First-principles data

| formula | space group | system | theory | separation of the Cr acceptor level E_A from the nearer of E_V and E_C [eV] |
|---|---|---|---|---|
| trigonal SrGe4O9 | P321 | Cr-on-Ge substitution (Cr_Ge) | derived from HSE06, and from the study of a defect (r2SCAN, against HSE06's band edges) | 1.35 |